formula, space group, method, remark, result
Zr4Co3NiBi4 intermetallic, P-43m, PBEsol, -, volume of the conventional unit cell 232.8 Å³; number of atoms in the cell 12
Au6Ni5 intermetallic, Immm, PBEsol, doubtful: it relaxed to a cell whose proportions differ from the given one's by over 8%, volume of the conventional unit cell (Z = 2) 317.0 Å³
cubic K2SiF6, Fm-3m, PET-OMat-S (machine-learned potential), -, volume of the conventional unit cell (36 atoms) 563.2 Å³; volume per atom 15.64 Å³
Ca2TlSbTe4, Cmmm, LDA, -, volume of the conventional unit cell (Z = 2) 492.0 Å³; volume per atom 30.75 Å³